DFT results

| compound | theory | remark | S_vib at T = 300 K [k_B per atom] | zero-point vibrational energy (ZPVE) [meV per atom] |
|---|---|---|---|---|
| a-C0.45Si0.26H0.22N0.07 (density 2.226 g/cm³) | r²SCAN+rVV10 | a learned potential made the glass | 1.022 | 157 |